Simulation summary

Q: What does DFT-r2SCAN give for AuIrS2 in C2/c, no. 15?
A: The computed band gap is 0.8 eV.

Q: What does DFT-r2SCAN give for MgIrAl in P-62m, no. 189?
A: The interband ε2 (0.5 eV) is 69, the interband ε2 (0.75 eV) is 49, the interband ε2 (1 eV) is 37, the interband ε2 (1.25 eV) is 38, the interband ε2 (1.5 eV) is 33 and the interband ε2 (2 eV) is 23.